{"compound": "LaScTe3", "space_group": "Pnma", "method": "r2SCAN+rVV10", "E_above_hull [meV/atom]": 28, "atomization energy per atom [eV atom⁻¹]": 4.84, "density [g/cm³]": 6.24, "ΔHf (incl. SOC) [eV atom⁻¹]": -1.637}
{"compound": "Sr3Ga3Ge2TaO14", "space_group": "P321", "method": "DFT-r2SCAN", "E_above_hull [meV/atom]": 0.0, "atomization energy per atom [eV atom⁻¹]": 5.62, "density [g/cm³]": 5.43, "ΔHf (incl. SOC) [eV atom⁻¹]": -2.599}
{"compound": "CaV3(P2O7)2", "space_group": "P21/c", "method": "r2SCAN+U", "E_above_hull [meV/atom]": 3, "density [g/cm³]": 3.53}
{"compound": "MgZn2P2", "space_group": "P-3m1", "method": "DFT-r2SCAN", "E_above_hull [meV/atom]": 0.0, "atomization energy per atom [eV atom⁻¹]": 2.77, "density [g/cm³]": 4.17}
{"compound": "Ge2SiAs3", "space_group": "C2/m", "method": "r2SCAN+rVV10", "E_above_hull [meV/atom]": 4, "atomization energy per atom [eV atom⁻¹]": 3.76, "density [g/cm³]": 4.71}
{"compound": "KNaTeO4", "space_group": "P21/m", "method": "DFT-r2SCAN", "E_above_hull [meV/atom]": 103, "atomization energy per atom [eV atom⁻¹]": 3.68, "density [g/cm³]": 3.29, "ΔHf (incl. SOC) [eV atom⁻¹]": -1.447}
{"compound": "SnH2F2", "space_group": "P21", "method": "r2SCAN+rVV10", "E_above_hull [meV/atom]": 22, "atomization energy per atom [eV atom⁻¹]": 3.43, "density [g/cm³]": 3.71, "ΔHf (incl. SOC) [eV atom⁻¹]": -1.441}
{"compound": "C10H7O5W", "space_group": "P-1", "method": "r2SCAN+rVV10", "E_above_hull [meV/atom]": 356, "atomization energy per atom [eV atom⁻¹]": 5.42, "density [g/cm³]": 2.74, "ΔHf (incl. SOC) [eV atom⁻¹]": -0.368}
{"compound": "Na2BaU2S7", "space_group": "I4/mmm", "method": "r2SCAN+rVV10", "E_above_hull [meV/atom]": 70, "atomization energy per atom [eV atom⁻¹]": 4.86, "density [g/cm³]": 4.68, "ΔHf (incl. SOC) [eV atom⁻¹]": -1.701}
{"compound": "C6H8I4N4Pb", "space_group": "C2/c", "method": "r2SCAN+rVV10", "E_above_hull [meV/atom]": 148, "atomization energy per atom [eV atom⁻¹]": 4.26, "density [g/cm³]": 3.61, "ΔHf (incl. SOC) [eV atom⁻¹]": -0.199}
{"compound": "Pb3AlF9·H2O", "space_group": "P-1", "method": "DFT-r2SCAN", "E_above_hull [meV/atom]": 0.0, "atomization energy per atom [eV atom⁻¹]": 4.34, "density [g/cm³]": 6.73, "ΔHf (incl. SOC) [eV atom⁻¹]": -2.549}
{"compound": "C6H7ClN2O2", "space_group": "P-1", "method": "r2SCAN+rVV10", "E_above_hull [meV/atom]": 369, "atomization energy per atom [eV atom⁻¹]": 4.61, "density [g/cm³]": 1.64}
{"compound": "PaTi2O6", "space_group": "P-31m", "method": "DFT-r2SCAN", "E_above_hull [meV/atom]": 14, "atomization energy per atom [eV atom⁻¹]": 7.14, "density [g/cm³]": 6.49, "ΔHf (incl. SOC) [eV atom⁻¹]": -3.513}
{"compound": "KYTiO4", "space_group": "Pbcm", "method": "DFT-r2SCAN", "E_above_hull [meV/atom]": 0.0, "atomization energy per atom [eV atom⁻¹]": 6.28, "density [g/cm³]": 4.23}
{"compound": "InThNS2", "space_group": "P4/nmm", "method": "DFT-r2SCAN", "E_above_hull [meV/atom]": 29, "atomization energy per atom [eV atom⁻¹]": 5.30, "density [g/cm³]": 6.71, "ΔHf (incl. SOC) [eV atom⁻¹]": -1.487}
{"compound": "FrY(SeO4)2", "space_group": "P-3", "method": "DFT-r2SCAN", "E_above_hull [meV/atom]": 0.0, "density [g/cm³]": 4.18, "ΔHf (incl. SOC) [eV atom⁻¹]": -1.691}